First-principles data

Compound; Theory; Result
tetragonal titanium aluminide (101)/monoclinic AlGa3N4(010) [wurtzite (11-20)] stack; r2SCAN+rVV10; "shortest interatomic distance across the interface 1.96 Å; interface dipole potential -0.01 eV"
chalcopyrite silver gallium telluride (101)/trigonal bismuth phosphate (10-10) stack; r2SCAN+rVV10; shortest interatomic distance across the interface 1.92 Å
C15 YPt2(111)/orthorhombic silver selenate (001) stack; r2SCAN+rVV10; "shortest interatomic distance across the interface 2.09 Å; interface dipole potential -1.54 eV"
P63/mmc Tc(0001) on F-43m LiZnP(110); r2SCAN+rVV10; "shortest interatomic distance across the interface 2.41 Å; interface dipole potential 1.65 eV"